| Compound | Space group | System | Functional | Remark | Result |
|---|---|---|---|---|---|
| Fm-3m BaO(100) on I-42d CuInS2(101) | - | - | r²SCAN+rVV10 | - | work of separation W_sep 0.595 J/m²; closest atomic contact across the interface 2.03 Å; potential step due to the interface dipole -1.72 eV |
| Ba₂YFe₃O₈ (barium yttrium iron oxide) | P4/mmm | (103) slab, terminated by half a layer of O over O and O | r²SCAN+U | - | E_surf 1.10 J/m² |
| Hf₅Ge₂Si₃O₂₀ | I4̄ | - | r2SCAN | - | bulk modulus B0 249 GPa |
| CaGa6Se10 | C2 | - | r²SCAN+rVV10 | - | energy above the convex hull 8 meV atom⁻¹; cohesive energy of the solid 3.67 eV per atom; mass density 4.77 g/cm³ |
| Zr₅Ge₀.₇₅Ga₂.₂₅ | P6₃/mcm | randomly substituted solid solution | r2SCAN | - | mean magnitude of ms(Zr) inside atomic spheres 0.07 μB |
| C8H4CuN4NiS4 | P42/mmc | - | r²SCAN+rVV10 | - | plasma energy ħω_p 0.35 eV; root-mean-square Fermi velocity 0.99 ×10⁵ m/s; product of electrical resistivity ρ and carrier mean free path λ 430 ×10⁻¹⁶ Ω m²; lowest Drude plasma frequency 0.32 eV; max. plasma freq. 0.42 eV; resistivity × MFP along the best axis 423 ×10⁻¹⁶ Ω m² |
| HgGaAlS₃Se | P1 | under biaxial strain of -3% in the (010) plane | PBEsol | - | static εr 11.4 |
| Nd₂HgO₄ (neodymium mercury oxide) | C2/m | - | r²SCAN shifted to the HSE06 gap | - | index of refraction along b at a wavelength of 589 nm 2.05; RI at 589 nm (vibration direction 57° from a) 2.06; n(589 nm) at 26° from c 2.20 |
| C₁₆H₁₆HgN₂O₈S₂ | P1̄ | - | r²SCAN+rVV10 | - | closest H–C contact distance 1.08 Å; closest C–O contact distance 1.23 Å; closest N–O contact distance 1.24 Å; distance between nearest carbon atoms 1.38 Å; closest C–S contact distance 1.77 Å; closest Hg–S contact distance 2.44 Å |
| non-crystalline (CaO)₀.₄₄₉(SiO₂)₀.₄₂₇(Al₂O₃)₀.₁₂₄ | - | - | r²SCAN+rVV10 | a learned potential made the glass | harmonic lattice specific heat CV at 500 K 0.920 kJ/(kg K); harmonic lattice specific heat CV at 600 K 0.966 kJ/(kg K) |
| Ca-La-Au compound CaLa₃Au₄ | I4/mmm | - | r2SCAN | - | interband imaginary permittivity ε″ at 3 eV 3.9; interband imaginary permittivity ε″ at 5 eV 8.3 |
| Sr₃Sn₂O₇ (strontium tin oxide) | Cmcm | - | r2SCAN | - | density of states effective mass for electrons 0.43 m0; effective density of states for electrons at T = 300 K 7e+18 per cm³; CB1–CB2 separation 1.74 eV; hole effective mass 5.8 m0; mdh* 11 m0; Nv at 300 K 8.7e+20 per cm³ |
| InAlSb₂ (indium aluminum antimonide) | P4̄m2 | (100) slab, t_film = 6.7 Å | HSE06 | - | calculated direct band gap 1.024 eV |
| Cd₄SSe₂Te | Amm2 | O atom occupying a S lattice site, 1/4 substitution | DD-r²SCANH | - | calculated max. energy gap near EF 0.892 eV; calculated energy of the lowest unoccupied state relative to the highest occupied state 0.892 eV |
| NaEuMo₂O₈ (sodium europium molybdenum oxide) | I4̄ | - | r2SCAN | - | shear modulus 37.1 GPa; elastic modulus 96.1 GPa; transverse contraction ratio 0.29; mass density 5.29 g/cm³; bulk modulus 77.2 GPa; universal anisotropy 0.41 |
| SbTeSe | C2/m | - | HSE06 + spin-orbit coupling | - | effective mass of holes mh along the highest-mass direction 0.43 m0; mdh* 0.47 m0; Nv at 300 K 8.1e+18 per cm³ |